HSE12s gives NbIr (space group P4/mmm) a unit cell volume (Z = 1) of 31.09 Å³ and a volume per atom of 15.55 Å³.
AM05 gives Mn$_3$Ge (space group P6$_3$/mmc) a unit-cell volume (Z = 2) of 91.62 Å³.